## cubic HfCo3B (Pm-3m, No. 221)
r2SCAN results
wavelength of the dip in R(λ): 620 nm
R_min at the reflectivity dip: 48 %

## tetragonal Ta3Nb (P4/mmm, No. 123)
r2SCAN results
wavelength of the dip in R(λ): 560 nm
R_min at the reflectivity dip: 38 %

## orthorhombic Cs2LiTlBi2 (Ibam, No. 72)
r2SCAN+rVV10 results
wavelength of the dip in R(λ): 560 nm
R_min at the reflectivity dip: 32 %

## rhombohedral NaZrS2 (R-3m, No. 166)
r2SCAN results
wavelength of the dip in R(λ): 640 nm
R_min at the reflectivity dip: 7 %